| Crystal | Symmetry | Method | Result |
|---|---|---|---|
| Pd8SbSe2 | C2/m | DFT (r2SCAN) | conventional cell volume (22 atoms) 358.9 Å³ |
| YScF6 | Fm-3m | DFT (r2SCAN) | unit cell volume 589.1 Å³; number of atoms in the cell 32; volume per atom 18.41 Å³ |